Formula	Symmetry	Method	Remark	Result
CrO3	Ama2	r²SCAN+U+rVV10	-	total magnetic moment 0.00 μB per formula unit
HfRuNi4	F-43m	r²SCAN	-	net magnetic moment 2.41 μB/formula unit
TlPaOBr4	C2/m	rev-vdW-DF2	-	net magnetic moment 0.00 μB per formula unit
Y2Cu2O5	P2_1/m	r²SCAN+U	-	magnetic moment 0.00 μB/formula unit
CuGaSnSeS3	Pc	HSE	-	magnetic moment 0.00 μB/formula unit
SmAgUO5	P-1	r²SCAN	4f moments left out	magnetic moment 0.00 μB/formula unit
Au3SnP7	P21/m	r²SCAN	-	magnetic moment 0.00 μB/formula unit
CeNiC2	Amm2	r²SCAN	the magnetic order is undecided	magnetic moment 0.00 μB/formula unit
NaNi4P2	P42/mnm	r²SCAN+rVV10	-	net magnetisation 0.00 μB per formula unit
Ca3Hf2Ge	Pm	r²SCAN	the magnetic order is undecided	net magnetic moment 0.33 μB per formula unit
CrCoNiPt	Pmmm	GGA-PBEsol	doubtful; another spin order may be lower	total magnetic moment 1.14 μB/formula unit
Tl24HgZn7Cl40	I-4m2	HSEsol	-	total magnetic moment 0.00 μB/formula unit